Crystal, Symmetry, Functional, Result
AgPb4V3O12, P-3, HSE06, conventional cell volume (40 atoms) 664.4 Å³; volume per atom 16.61 Å³
half-Heusler VCoSb, -, r2SCAN+rVV10, volume of the conventional unit cell 194.0 Å³; number of atoms in the cell 12
Sr3Ti2HfO9, P4/mmm, MACE-MPA-0 (machine-learned potential), unit cell volume 194.2 Å³; number of formula units Z 1
InBN2, P3m1, SevenNet-l3i5 (machine-learned potential), volume of the unit cell (4 atoms) 43.25 Å³